r²SCAN run on Fe4Ga3Pd2Ti3 (space group #164) finished: unit cell volume = 162.2 Å³, number of atoms in the cell = 12, volume per atom = 13.52 Å³
GGA-PBEsol run on CoCu2Se4Sn (space group #42) finished: unit cell volume (32 atoms) = 697.8 Å³
r2SCAN+D4 run on GdN (space group #225) finished: unit cell volume (8 atoms) = 122.0 Å³
r²SCAN run on GaIn2O6Sc (space group #1) finished: unit cell volume = 129.4 Å³, number of formula units Z = 1, volume per atom = 12.94 Å³